DFT results

Within r²SCAN, AcZnSi in I41md is found to have a volume of the conventional unit cell (Z = 4) of 293.8 Å³.
Within B3LYP, Si28C3As in #217 is found to have a cell volume V of 1181 Å³ and a number of formula units Z of 2.
Within PBEsol, TiPtSi2 in #31 is found to have a unit-cell volume (Z = 2) of 113.8 Å³.
ScZr3Al12 in #99 was studied in r²SCAN, where its unit-cell volume (Z = 1) equals 276.0 Å³ and its volume per atom equals 17.25 Å³.
C18H14Cl2N2Zn in #2 was studied in r2SCAN+rVV10, where its volume of the unit cell (Z = 2) equals 780.7 Å³.
PtPb in #194 was studied in revTPSS, where its volume of the conventional unit cell equals 87.68 Å³ and its number of atoms in the cell equals 4.
MnIrPd6 in #225 was studied in r²SCAN, where its unit cell volume (32 atoms) equals 472.3 Å³ and its volume per atom equals 14.76 Å³.
Within MACE-MPA-0 (machine-learned potential), CsNaPdO2 in #12 is found to have a unit cell volume of 414.7 Å³ and a number of atoms in the cell of 20.
C10H8As3O6Ta in C2 was studied in r2SCAN+rVV10, where its conventional cell volume equals 737.4 Å³ and its number of formula units Z equals 2.
Sc6TaTe7I7 in #143 was studied in r2SCAN+D4, where its volume of the conventional unit cell equals 2092 Å³ and its number of atoms in the cell equals 63.
AgGeTe4 in #11 was studied in r2SCAN+rVV10, where its unit cell volume equals 357.8 Å³, its number of formula units Z equals 2 and its volume per atom equals 29.82 Å³.
Within PET-OMat-S (machine-learned potential), MgPb in #51 is found to have a conventional cell volume of 106.0 Å³ and a number of atoms in the cell of 4.
MgZn5S3Se3 in #156 was studied in PBEsol, where its cell volume (Z = 1) equals 256.5 Å³.
LiMnSb in #129 was studied in r2SCAN+rVV10, where its conventional cell volume equals 116.5 Å³, its number of atoms in the cell equals 6 and its volume per atom equals 19.41 Å³.
CaMgAsCl in R-3m was studied in MACE-MPA-0+D3(BJ) (machine-learned potential), where its volume of the conventional unit cell (hexagonal axes) equals 588.3 Å³, its number of formula units Z equals 6 and its volume per atom equals 24.51 Å³.
IrAsTe in Pmn21 was studied in PBEsol, where its unit cell volume equals 121.9 Å³ and its number of atoms in the cell equals 6.